Q: What does r2SCAN give for TmHg5 (space group Cmmm)?
A: The relative spread of the superconducting gap Δ_k across the Fermi surface in r2SCAN is 34 %, the r2SCAN superconducting coherence length in the clean limit is 235 nm, the clean-limit London penetration depth (r2SCAN) is 46 nm, the λ⟨ω²⟩ is 30.6 meV² and the r2SCAN logarithmically averaged phonon energy ħω_log is 3.8 meV.

Task: estimate the r²SCAN with HSE06 band edges result for a W substitutional on Al (WAl) in AlN.
Answer: (3+/2+) triple donor level above the valence band 1.77 eV, (3+/2+) triple donor level below the conduction band 3.83 eV, (2+/+) double donor level above the valence band 2.35 eV, (2+/+) double donor level below the conduction band 3.25 eV, (+/0) donor level above the valence band 4.21 eV and (+/0) donor level below the conduction band 1.39 eV

Task: estimate the HSE06 result for the Te vacancy (VTe) in CaAcAgTe3 (space group P2_1/m) (site 2e at 0.75 0.25 0.99) (remark: further charges may be stable).
Answer: (2+/+) double donor level above the valence band 0.63 eV, (2+/+) double donor level below the conduction band 0.85 eV, (+/0) donor level above the valence band 0.74 eV and (+/0) donor level below the conduction band 0.73 eV

Task: estimate the r2SCAN result for La2O3 (space group R-3c) (at 300 K).
Answer: frequency at which the normalised accumulated lattice thermal conductivity for 100 nm crystallites reaches 50% 68 cm⁻¹ and frequency at which the normalised accumulated lattice thermal conductivity for 100 nm crystallites reaches 90% 163 cm⁻¹